Simulation summary

Compound & Space group & Functional & Remark & Result \\
\hline
YFeCo4 & F-43m & DFT-r2SCAN & - & total magnetic moment 9.08 μB/formula unit \\
orthorhombic Cs3V2Br7 & Cmmm & r2SCAN+U & - & total spin moment 0.00 μB per formula unit \\
cubic LaMgNi4H7 & F-43m & DFT-r2SCAN & the magnetic order is undecided & net magnetic moment 0.00 μB/formula unit \\
orthorhombic niobium triselenide & Immm & r2SCAN+rVV10 & - & net magnetic moment 0.00 μB/formula unit \\